formula  symmetry  theory  result  measured
Cr$_{5}$Si  No. 65  DFT-r2SCAN  energy above hull (E$_{hull}$) 44 meV per atom; atomisation energy per atom 3.75 eV atom⁻¹; density of states at the Fermi energy 0.78 per eV per atom; Sommerfeld parameter γ from the bare DOS at E$_{F}$ 11.04 mJ/(mol K²); D$_{calc}$ 6.50 g/cm³  -
Y$_{3}$Cu$_{2}$Zn  No. 123  DFT-r2SCAN  energy above hull (E$_{hull}$) 13 meV per atom; atomisation energy per atom 3.88 eV atom⁻¹; density of states at the Fermi energy 0.60 per eV per atom; Sommerfeld parameter γ from the bare DOS at E$_{F}$ 8.40 mJ/(mol K²); D$_{calc}$ 5.95 g/cm³  -
Ba3Cu2RuO9  C2/m  r2SCAN+U  energy above hull (E$_{hull}$) 77 meV per atom; density of states at the Fermi energy 0.38 per eV per atom; Sommerfeld parameter γ from the bare DOS at E$_{F}$ 13.5 mJ/(mol K²); D$_{calc}$ 6.64 g/cm³  -
IrPt$_{2}$Zn$_{6}$  No. 12  DFT-r2SCAN  energy above hull (E$_{hull}$) 76 meV per atom; atomisation energy per atom 3.40 eV atom⁻¹; density of states at the Fermi energy 0.23 per eV per atom; Sommerfeld parameter γ from the bare DOS at E$_{F}$ 4.86 mJ/(mol K²); D$_{calc}$ 12.81 g/cm³; formation energy with SOC -0.351 eV atom⁻¹  -
La5Ir2Zn5  C2/m  DFT-r2SCAN  energy above hull (E$_{hull}$) 61 meV per atom; atomisation energy per atom 3.92 eV atom⁻¹; density of states at the Fermi energy 0.88 per eV per atom; Sommerfeld parameter γ from the bare DOS at E$_{F}$ 24.8 mJ/(mol K²); D$_{calc}$ 7.81 g/cm³; formation energy with SOC -0.479 eV atom⁻¹  -
Au$_{5}$Ge  No. 5  DFT-r2SCAN  energy above hull (E$_{hull}$) 86 meV per atom; atomisation energy per atom 3.41 eV atom⁻¹; density of states at the Fermi energy 0.27 per eV per atom; Sommerfeld parameter γ from the bare DOS at E$_{F}$ 3.90 mJ/(mol K²); D$_{calc}$ 16.6 g/cm³; formation energy with SOC 0.086 eV atom⁻¹  -
YIrGa5  P4/mmm  DFT-r2SCAN  energy above hull (E$_{hull}$) 16 meV per atom; atomisation energy per atom 4.23 eV atom⁻¹; density of states at the Fermi energy 0.26 per eV per atom; Sommerfeld parameter γ from the bare DOS at E$_{F}$ 4.20 mJ/(mol K²); D$_{calc}$ 8.25 g/cm³; formation energy with SOC -0.594 eV atom⁻¹  -
LaPd$_{3}$Ge  No. 107  DFT-r2SCAN  energy above hull (E$_{hull}$) 34 meV per atom; atomisation energy per atom 4.83 eV atom⁻¹; density of states at the Fermi energy 0.50 per eV per atom; Sommerfeld parameter γ from the bare DOS at E$_{F}$ 5.95 mJ/(mol K²); D$_{calc}$ 9.15 g/cm³  -
TiFeNi14  P4/mmm  DFT-r2SCAN  energy above hull (E$_{hull}$) 43 meV per atom; atomisation energy per atom 4.76 eV atom⁻¹; density of states at the Fermi energy 1.13 per eV per atom; Sommerfeld parameter γ from the bare DOS at E$_{F}$ 42.6 mJ/(mol K²); D$_{calc}$ 8.86 g/cm³  -
Ti$_{6}$BTe$_{2}$  No. 189  DFT-r2SCAN  energy above hull (E$_{hull}$) 32 meV per atom; atomisation energy per atom 4.88 eV atom⁻¹; density of states at the Fermi energy 1.08 per eV per atom; Sommerfeld parameter γ from the bare DOS at E$_{F}$ 22.95 mJ/(mol K²); D$_{calc}$ 6.14 g/cm³; formation energy with SOC -0.555 eV atom⁻¹  -
Cu$_{6}$InO$_{8}$  No. 225  DFT-r2SCAN  energy above hull (E$_{hull}$) 15 meV per atom; atomisation energy per atom 4.15 eV atom⁻¹; density of states at the Fermi energy 0.15 per eV per atom; Sommerfeld parameter γ from the bare DOS at E$_{F}$ 5.1 mJ/(mol K²); D$_{calc}$ 5.42 g/cm³  -
ZnGa$_{2}$Al$_{3}$  No. 2  DFT-r2SCAN  energy above hull (E$_{hull}$) 76 meV per atom; atomisation energy per atom 2.91 eV atom⁻¹; density of states at the Fermi energy 0.35 per eV per atom; Sommerfeld parameter γ from the bare DOS at E$_{F}$ 4.98 mJ/(mol K²); D$_{calc}$ 4.91 g/cm³  -
La$_{2}$ScGe$_{2}$  No. 71  DFT-r2SCAN  energy above hull (E$_{hull}$) 68 meV per atom; atomisation energy per atom 4.80 eV atom⁻¹; density of states at the Fermi energy 0.43 per eV per atom; Sommerfeld parameter γ from the bare DOS at E$_{F}$ 5.10 mJ/(mol K²); D$_{calc}$ 5.85 g/cm³  -
Y$_{8}$CAs$_{3}$Se$_{3}$  No. 166  r2SCAN+rVV10  energy above hull (E$_{hull}$) 67 meV per atom; atomisation energy per atom 5.63 eV atom⁻¹; density of states at the Fermi energy 0.48 per eV per atom; Sommerfeld parameter γ from the bare DOS at E$_{F}$ 17.1 mJ/(mol K²); D$_{calc}$ 5.32 g/cm³  -
MnCoGe4  I4/m  DFT-r2SCAN  energy above hull (E$_{hull}$) 163 meV per atom; atomisation energy per atom 3.87 eV atom⁻¹; density of states at the Fermi energy 0.23 per eV per atom; Sommerfeld parameter γ from the bare DOS at E$_{F}$ 3.24 mJ/(mol K²); D$_{calc}$ 7.40 g/cm³  -
Ta$_{2}$FeB$_{2}$  No. 65  DFT-r2SCAN  energy above hull (E$_{hull}$) 43 meV per atom; atomisation energy per atom 7.27 eV atom⁻¹; density of states at the Fermi energy 0.20 per eV per atom; Sommerfeld parameter γ from the bare DOS at E$_{F}$ 2.40 mJ/(mol K²); D$_{calc}$ 12.88 g/cm³; formation energy with SOC -0.674 eV atom⁻¹  -
YZr$_{3}$Zn$_{4}$  No. 166  DFT-r2SCAN  energy above hull (E$_{hull}$) 48 meV per atom; atomisation energy per atom 3.67 eV atom⁻¹; density of states at the Fermi energy 0.63 per eV per atom; Sommerfeld parameter γ from the bare DOS at E$_{F}$ 12.00 mJ/(mol K²); D$_{calc}$ 6.72 g/cm³  -
Pd$_{2}$RhS$_{2}$  No. 72  DFT-r2SCAN  energy above hull (E$_{hull}$) 120 meV per atom; atomisation energy per atom 4.22 eV atom⁻¹; density of states at the Fermi energy 0.43 per eV per atom; Sommerfeld parameter γ from the bare DOS at E$_{F}$ 5.05 mJ/(mol K²); D$_{calc}$ 8.14 g/cm³  -
HfTiMnRu  No. 216  DFT-r2SCAN  energy above hull (E$_{hull}$) 110 meV per atom; atomisation energy per atom 5.54 eV atom⁻¹; density of states at the Fermi energy 0.69 per eV per atom; Sommerfeld parameter γ from the bare DOS at E$_{F}$ 6.56 mJ/(mol K²); D$_{calc}$ 10.41 g/cm³; formation energy with SOC -0.399 eV atom⁻¹  -
Bi$_{2}$ZrF$_{11}$  No. 72  DFT-r2SCAN  energy above hull (E$_{hull}$) 83 meV per atom; atomisation energy per atom 4.32 eV atom⁻¹; density of states at the Fermi energy 0.23 per eV per atom; Sommerfeld parameter γ from the bare DOS at E$_{F}$ 7.4 mJ/(mol K²); D$_{calc}$ 5.43 g/cm³; formation energy with SOC -2.810 eV atom⁻¹  -
La$_{4}$AgSe$_{2}$S  No. 10  r2SCAN+rVV10  energy above hull (E$_{hull}$) 67 meV per atom; atomisation energy per atom 5.32 eV atom⁻¹; density of states at the Fermi energy 0.76 per eV per atom; Sommerfeld parameter γ from the bare DOS at E$_{F}$ 14.32 mJ/(mol K²); D$_{calc}$ 6.32 g/cm³  -
MnCoGe  No. 156  DFT-r2SCAN  energy above hull (E$_{hull}$) 66 meV per atom; atomisation energy per atom 4.12 eV atom⁻¹; density of states at the Fermi energy 0.35 per eV per atom; Sommerfeld parameter γ from the bare DOS at E$_{F}$ 2.49 mJ/(mol K²); D$_{calc}$ 8.05 g/cm³  -
Np  No. 62  DFT-r2SCAN  energy above hull (E$_{hull}$) 0.0 meV per atom; atomisation energy per atom 4.36 eV atom⁻¹; density of states at the Fermi energy 1.97 per eV per atom; Sommerfeld parameter γ from the bare DOS at E$_{F}$ 4.65 mJ/(mol K²); D$_{calc}$ 21.66 g/cm³  cohesive energy 105 kcal/mol (heat of atomization at 298 K), Sommerfeld coefficient 12.4 mJ/(mol K²), density 20.45 g/cm³ (α, 293 K, X-ray)
KCe$_{2}$S$_{4}$  No. 227  r2SCAN+rVV10  energy above hull (E$_{hull}$) 97 meV per atom; atomisation energy per atom 5.16 eV atom⁻¹; density of states at the Fermi energy 1.58 per eV per atom; Sommerfeld parameter γ from the bare DOS at E$_{F}$ 26.11 mJ/(mol K²); D$_{calc}$ 3.44 g/cm³  -